Computed values

Compound & Space group & Theory & Result \\
\hline
3R-GaSe & - & MACE-MPA-0+D3(BJ) (machine-learned potential) & unit-cell volume (hexagonal axes, 12 atoms) 295.0 Å³ \\
wurtzite InN & P63mc & PBEsol & volume of the conventional unit cell 61.99 Å³; number of formula units Z 2; volume per atom 15.50 Å³ \\